Calculated properties

Ca3MnAsF5 [P-3m1] by r2SCAN+U → largest site-resolved magnetic moment 3.93 μ_B, magnetization 0.00 T, magnetic energy difference ΔE = E_other − EFM (lowest-energy other order) -133.7 meV per magnetic atom
Na3Gd(CO3)3 [Ama2] by r2SCAN and HSE06 → maximum thickness-shear electromechanical coupling coefficient k² 2.5 %, largest effective e31 of a substrate-clamped film 0.28 C m⁻², highest piezoelectric harvester figure of merit 1.3 GPa
Ca2Pt4Al3Sn [P-4m2] by r²SCAN → absorption cross section per unit volume of a small sphere in water from 400 to 700 nm 26 μm²/μm³, absorption cross section per unit volume of a small sphere in water from 700 to 1350 nm 4.5 μm²/μm³
Se0.63Te0.32As0.05 glass by r2SCAN+rVV10 (remark: a learned potential made the glass; its conductivities tend to be high) → glass-limit thermal conductivity at room temperature from Cahill's formula 0.23 W/(m K), κ_min (Cahill-Pohl, high-T limit) 0.23 W/(m K), longitudinal acoustic velocity 2.08 km s⁻¹, transverse sound velocity 1.07 km s⁻¹